Computed values

When FeCo3Pd3 in Imm2 is calculated with PET-OMat-S (machine-learned potential), the unit cell volume (14 atoms) is 183.4 Å³.
When Pt5Pd in P4/mmm is calculated with DFT-PBEsol, the unit cell volume is 89.60 Å³, the number of atoms in the cell is 6 and the volume per atom is 14.93 Å³.
We ran DFT-PBE on ZrHfSe4 in P4/mmm and found that its unit cell volume (6 atoms) is 142.3 Å³.
We ran r2SCANh on monoclinic Y2WO6 and found that its unit cell volume (Z = 4) is 445.0 Å³.